First-principles data

Holes in SrNiO3 (P63mc) was studied in r²SCAN+U + SOC, where its peak thermoelectric power factor per relaxation time at 300 K equals 5.8 ×10¹⁰ W/(m K² s), its peak thermoelectric power factor per relaxation time at 600 K equals 13 ×10¹⁰ W/(m K² s) and its peak thermoelectric power factor per relaxation time at 900 K equals 24 ×10¹⁰ W/(m K² s).
Within r²SCAN + SOC, electron transport in AlAg₂BSe₄ (I4̄, #82) is found to have a peak thermoelectric power factor per relaxation time at 300 K of 1.6 ×10¹⁰ W/(m K² s), a peak thermoelectric power factor per relaxation time at 600 K of 4.3 ×10¹⁰ W/(m K² s) and a peak thermoelectric power factor per relaxation time at 900 K of 8.5 ×10¹⁰ W/(m K² s).
Electron transport in Zn₂SiS₄ (I4̄2m, #121) was studied in HSE06 + SOC, where its maximum PF/τ at 300 K with a Seebeck coefficient of at least 100 μV/K in magnitude equals 2.8 ×10¹⁰ W/(m K² s) and its maximum PF/τ at 600 K with a Seebeck coefficient of at least 100 μV/K in magnitude equals 30 ×10¹⁰ W/(m K² s).
Holes in AuAg₂PS₄ (Fmm2, #42) was studied in r²SCAN + SOC, where its maximum PF/τ at 300 K with a Seebeck coefficient of at least 100 μV/K in magnitude equals 6.5 ×10¹⁰ W/(m K² s).
Within HSE06 + SOC, electron transport in PbGeP₂O₈ (C2/c, #15) is found to have a peak thermoelectric power factor per relaxation time at 300 K of 3.3 ×10¹⁰ W/(m K² s), a peak thermoelectric power factor per relaxation time at 600 K of 6.3 ×10¹⁰ W/(m K² s) and a peak thermoelectric power factor per relaxation time at 900 K of 7.5 ×10¹⁰ W/(m K² s).
Electron transport in barium magnesium orthosilicate (P6₃, #173) was studied in HSE06 + SOC, where its peak thermoelectric power factor per relaxation time at 300 K equals 2.8 ×10¹⁰ W/(m K² s), its peak thermoelectric power factor per relaxation time at 600 K equals 8.6 ×10¹⁰ W/(m K² s) and its peak thermoelectric power factor per relaxation time at 900 K equals 15 ×10¹⁰ W/(m K² s).
Within r²SCAN + SOC, electron transport in Ga₂Sr₃N₄ (C2/c, #15) is found to have a maximum PF/τ at 300 K with a Seebeck coefficient of at least 100 μV/K in magnitude of 2.0 ×10¹⁰ W/(m K² s), a maximum PF/τ at 600 K with a Seebeck coefficient of at least 100 μV/K in magnitude of 5.5 ×10¹⁰ W/(m K² s) and a maximum PF/τ at 900 K with a Seebeck coefficient of at least 100 μV/K in magnitude of 11 ×10¹⁰ W/(m K² s).
Within HSE06 + SOC, holes in ilmenite-type magnesium metagermanate (R3̄, #148) is found to have a peak thermoelectric power factor per relaxation time at 300 K of 28 ×10¹⁰ W/(m K² s), a peak thermoelectric power factor per relaxation time at 600 K of 43 ×10¹⁰ W/(m K² s) and a peak thermoelectric power factor per relaxation time at 900 K of 44 ×10¹⁰ W/(m K² s).
Electron transport in Cd₂K₂O₃ (P2₁/c, #14) was studied in HSE06 + SOC, where its peak thermoelectric power factor per relaxation time at 300 K equals 2.2 ×10¹⁰ W/(m K² s), its peak thermoelectric power factor per relaxation time at 600 K equals 6.1 ×10¹⁰ W/(m K² s) and its peak thermoelectric power factor per relaxation time at 900 K equals 11 ×10¹⁰ W/(m K² s).
Within HSE, electrons in ErSCl (Pmmn) is found to have a peak thermoelectric power factor per relaxation time at 300 K of 18 ×10¹⁰ W/(m K² s), a peak thermoelectric power factor per relaxation time at 600 K of 52 ×10¹⁰ W/(m K² s) and a peak thermoelectric power factor per relaxation time at 900 K of 85 ×10¹⁰ W/(m K² s).
Within r²SCAN + SOC, electron transport in polar orthorhombic hafnium oxide (Pca2₁, #29) is found to have a peak thermoelectric power factor per relaxation time at 300 K of 17 ×10¹⁰ W/(m K² s), a peak thermoelectric power factor per relaxation time at 600 K of 39 ×10¹⁰ W/(m K² s) and a peak thermoelectric power factor per relaxation time at 900 K of 53 ×10¹⁰ W/(m K² s).
Holes in cubic inverse perovskite Ca₃GeO was studied in r²SCAN + SOC (remark: The undoped crystal's own electrons and holes change the coefficient by 10 μV/K or more up to 10¹⁹ per cm³ at 600 K and up to 10¹⁹ at 900 K, and the second set's often at heavier doping and lower temperature too. Those values hang on the gap, and on giving electrons and holes the same relaxation time. r2SCAN usually makes a gap too narrow. HSE06 gives these bands a gap of 0.44 eV), where its maximum PF/τ at 300 K with a Seebeck coefficient of at least 100 μV/K in magnitude equals 3.9 ×10¹⁰ W/(m K² s).
Holes in PbSnTe2 (P4/mmm) was studied in r²SCAN + SOC (remark: The undoped crystal's own electrons and holes change the coefficient by 10 μV/K or more up to 10¹⁹ per cm³ at 300 K, up to 10¹⁹ at 600 K and up to 10²⁰ at 900 K, and the second set's often at heavier doping and lower temperature too. Those values hang on the gap, and on giving electrons and holes the same relaxation time. r2SCAN usually makes a gap too narrow. HSE06 gives these bands a gap of 0.04 eV), where its peak thermoelectric power factor per relaxation time at 300 K equals 44 ×10¹⁰ W/(m K² s), its peak thermoelectric power factor per relaxation time at 600 K equals 91 ×10¹⁰ W/(m K² s) and its peak thermoelectric power factor per relaxation time at 900 K equals 130 ×10¹⁰ W/(m K² s).
Within r²SCAN + SOC, holes in Ca₂BaS₃ (P3̄m1, #164) is found to have a peak thermoelectric power factor per relaxation time at 900 K of 41 ×10¹⁰ W/(m K² s).
Holes in Ag₂CaSiTe₄ (I4̄2m, #121) was studied in HSE06 + SOC, where its maximum PF/τ at 300 K with a Seebeck coefficient of at least 100 μV/K in magnitude equals 9.2 ×10¹⁰ W/(m K² s).
Within r²SCAN + SOC, holes in C24H20BRb (I-42m) (remark: The holes are so heavy that they may hop rather than move in bands, which the calculation assumes) is found to have a peak thermoelectric power factor per relaxation time at 300 K of 6.2 ×10¹⁰ W/(m K² s), a peak thermoelectric power factor per relaxation time at 600 K of 5.1 ×10¹⁰ W/(m K² s) and a peak thermoelectric power factor per relaxation time at 900 K of 4.6 ×10¹⁰ W/(m K² s).